DFT results

Compound  Symmetry  System  Theory  Surface energy [J/m²]
AlNaTe2 (101)  I-42d  -  r2SCAN meta-GGA  0.3
Al2CoCu2 (110)  I4mm  8.4 Å thick film  MACE-MPA-0 (machine-learned potential)  1.4